Simulation summary

HfTaMo2 (Fm-3m) by PBEsol+DMFT → coefficient of the T-linear term in the electronic heat capacity 12.088 mJ/(mol K²)
Al2Si2O7 (C2/c) by r²SCAN, harmonic → ω_upper/ω_lower of the lowest phonon gap (r2SCAN, 1 if none) 1.06, r2SCAN zero-point vibrational energy 100.2 meV/atom, S_vib(298 K, r2SCAN) 132 J/(mol K); vs experiment: Al2Si2O7 (phase not stated): standard entropy = 32.612 cal/(mol K) (298 K)
BaTm2ZnO5 (Pnma) by r2SCAN → S_vib(50 K) 17.1 J/(mol K), S_vib(100 K) 62.1 J/(mol K), S_vib(200 K) 149.4 J/(mol K), S_vib(298 K) 218.7 J/(mol K), S_vib(600 K) 360.9 J/(mol K), S_vib(1000 K) 472.5 J/(mol K)
ScHfIrPt (F-43m) by r2SCAN → energy above the convex hull 100 meV/atom, cohesive energy per atom 6.88 eV/atom, total DOS at the Fermi energy 0.65 per eV per atom, bare electronic specific heat coefficient γ 6.12 mJ/(mol K²), ρ_calc 14.46 g cm⁻³, spin-orbit-corrected formation energy per atom -1.070 eV/atom